DFT results

r²SCAN with HSE06 band edges run on AgZnPO4 [P21], interstitial Zn (remark: further charges may be stable) finished: transition level above valence band (+2/0) = 2.51 eV, transition level below conduction band (+2/0) = 1.39 eV
HSE06 hybrid DFT run on Si, nearest-neighbor Au_Si–Fe_i pair finished: transition level above valence band (+1/0) = 0.43 eV, transition level below conduction band (+1/0) = 0.71 eV, transition level above valence band (0/-1) = 0.77 eV, transition level below conduction band (0/-1) = 0.37 eV
r²SCAN+rVV10 with HSE06 band edges run on Cd3HgSe4 [P-43m, no. 215], Se_i defect finished: transition level above valence band (+2/+1) = 0.24 eV, transition level below conduction band (+2/+1) = 0.82 eV, transition level above valence band (+1/0) = 0.31 eV, transition level below conduction band (+1/0) = 0.76 eV
DD-RSH-CAM run on inverse spinel SnZn2O4 [P4122, no. 91], H_i defect finished: transition level above valence band (+1/0) = 4.78 eV, transition level below conduction band (+1/0) = 0.03 eV